Calculated properties

Formula	Symmetry	Case	Functional	Remark	Result
MgCrO$_4$	Cmcm	H interstitial ($\mathrm{H_{i}}$)	r2SCAN with HSE06 band edges	-	PL FWHM (300 K, hole capture, initial charge 0) 0.66 eV
CaV$_2$O$_6$	C2/m	Nd substituting for Ca ($\mathrm{Nd_{Ca}}$)	r2SCAN with HSE06 band edges	further charges may be stable	PL FWHM (300 K, hole capture, initial charge 0) 0.45 eV
RbTiO(PO4)	Pna21	N on O's site, site 4a at 0.11 0.81 0.53	r2SCAN with HSE06 band edges	-	spectral width of the emission at T = 300 K (e⁻ capture, initial q = 0) 0.80 eV
MgZnSe2	Pna21	Mg vacancy	r2SCAN+rVV10 with HSE06 band edges	-	spectral width of the emission at T = 300 K (e⁻ capture, initial q = -1) 0.36 eV
ScVO4	Cmcm	Zr on Sc's site	r2SCAN with HSE06 band edges	further charges may be stable	PL FWHM (300 K, hole capture, initial charge 0) 0.74 eV
NaBa$_3$TaO$_6$	R$\bar{3}$c	N substituting for O (NO)	r2SCAN with HSE06 band edges	further charges may be stable	spectral width of the emission at T = 300 K (e⁻ capture, initial q = 0) 0.65 eV
β-K2SO4-type Ba$_2$SiO$_4$	-	N substituting for O (NO), site 4c at 0.49 0.25 0.58	r2SCAN with HSE06 band edges	-	spectral width of the emission at T = 300 K (e⁻ capture, initial q = 0) 0.70 eV
Li$_8$Ta$_2$O$_9$	P$\bar{1}$	interstitial O ($\mathrm{O_{i}}$)	r2SCAN with HSE06 band edges	-	spectral width of the emission at T = 300 K (e⁻ capture, initial q = -1) 0.82 eV
4H-ZnS	-	antisite S on the Zn sublattice (SZn), site 2b at 1/3 2/3 0.25	r2SCAN with HSE06 band edges	-	PL FWHM (300 K, hole capture, initial charge -1) 0.53 eV
wurtzite MgSe	-	F substituting for Se (FSe)	r2SCAN+rVV10 with HSE06 band edges	-	PL FWHM (300 K, hole capture, initial charge 0) 0.54 eV
21R-SiC	-	C vacancy (VC), site 3a at 0 0 0.13	r2SCAN with HSE06 band edges	-	PL FWHM (300 K, hole capture, initial charge +1) 0.50 eV
wolframite-type MgMoO4	P2/c	interstitial O	r2SCAN with HSE06 band edges	-	spectral width of the emission at T = 300 K (e⁻ capture, initial q = +1) 0.75 eV
CaGe2O5	P-1	Al on Ge's site, site 1a at 0 0 0	r2SCAN with HSE06 band edges	further charges may be stable	spectral width of the emission at T = 300 K (e⁻ capture, initial q = 0) 0.71 eV
Si$_2$(CN$_2$)N$_2$	Aea2	Ti interstitial ($\mathrm{Ti_{i}}$)	HSE06 hybrid DFT	-	spectral width of the emission at T = 300 K (e⁻ capture, initial q = +1) 0.81 eV
CaSc$_2$O$_4$	Fd$\bar{3}$m	N substituting for O (NO)	r2SCAN with HSE06 band edges	further charges may be stable	spectral width of the emission at T = 300 K (e⁻ capture, initial q = 0) 0.68 eV
SrTiO$_3$	Imma	interstitial Ti ($\mathrm{Ti_{i}}$)	r2SCAN with HSE06 band edges	further charges may be stable; By its imaginary polar vibration the perfect crystal would distort at 0 K, and these numbers are for the undistorted form	PL FWHM (300 K, hole capture, initial charge +3) 0.53 eV
MgBe$_2$S$_3$	Cc	Mg vacancy (VMg)	r2SCAN with HSE06 band edges	further charges may be stable	spectral width of the emission at T = 300 K (e⁻ capture, initial q = -1) 0.42 eV
SrAl$_2$S$_4$	Fddd	interstitial S ($\mathrm{S_{i}}$)	r2SCAN with HSE06 band edges	-	spectral width of the emission at T = 300 K (e⁻ capture, initial q = -1) 0.51 eV
BeCdSi$_2$P$_4$	I$\bar{4}$	P vacancy (VP)	r2SCAN with HSE06 band edges	-	PL FWHM (300 K, hole capture, initial charge -1) 0.22 eV
SrNb$_2$V$_2$O$_{11}$	Cm	O vacancy ($\mathrm{Vac_{O}}$), site 4b at 0.47 0.26 0.74	r2SCAN with HSE06 band edges	further charges may be stable; By its imaginary polar vibration the perfect crystal would distort at 0 K, and these numbers are for the undistorted form	PL FWHM (300 K, hole capture, initial charge +1) 0.76 eV
Ba$_2$HfO$_4$	I4/mmm	K substituting for Ba (KBa)	r2SCAN with HSE06 band edges	-	spectral width of the emission at T = 300 K (e⁻ capture, initial q = 0) 0.61 eV
ilmenite-type ZnTiO3	R-3	Fe on Zn's site	r2SCAN with HSE06 band edges	further charges may be stable	PL FWHM (300 K, hole capture, initial charge 0) 0.55 eV
Sr3Ga2O6	I4/mmm	interstitial O	r2SCAN with HSE06 band edges	further charges may be stable	spectral width of the emission at T = 300 K (e⁻ capture, initial q = -1) 0.61 eV
reidite (ZrSiO4)	I41/a	Al on Si's site	r2SCAN with HSE06 band edges	-	spectral width of the emission at T = 300 K (e⁻ capture, initial q = 0) 0.67 eV
RhPSe	P2$_1$3	Rh vacancy (VRh)	r2SCAN with HSE06 band edges	further charges may be stable	PL FWHM (300 K, hole capture, initial charge -1) 0.20 eV
monoclinic Sr$_2$SiO$_4$	-	Li substituting for Sr (LiSr), site 4e at 0.31 0.16 0.08	HSE06 hybrid DFT	further charges may be stable	spectral width of the emission at T = 300 K (e⁻ capture, initial q = 0) 0.80 eV
CaMgSi$_2$O$_6$	C2/c	antisite Ca on the Mg sublattice (CaMg)	r2SCAN with HSE06 band edges	-	spectral width of the emission at T = 300 K (e⁻ capture, initial q = +1) 0.80 eV
K2HfH6	P-62m	Ba on K's site	r2SCAN with HSE06 band edges	further charges may be stable	PL FWHM (300 K, hole capture, initial charge 0) 0.41 eV
brannerite-type ZnV$_2$O$_6$	C2/m	Zn vacancy ($\mathrm{Vac_{Zn}}$)	r2SCAN with HSE06 band edges	-	spectral width of the emission at T = 300 K (e⁻ capture, initial q = +3) 0.73 eV
rutile HfO$_2$	-	interstitial Hf ($\mathrm{Hf_{i}}$)	r2SCAN with HSE06 band edges	further charges may be stable	PL FWHM (300 K, hole capture, initial charge +3) 0.65 eV
TlTaS$_3$	Pnma	W substituting for Ta (WTa)	r2SCAN with HSE06 band edges	-	PL FWHM (300 K, hole capture, initial charge 0) 0.33 eV
Cu2HfTe2Se	C2/m	Te vacancy, site 4i at 0.42 0 0.63	r2SCAN with HSE06 band edges	-	spectral width of the emission at T = 300 K (e⁻ capture, initial q = +2) 0.27 eV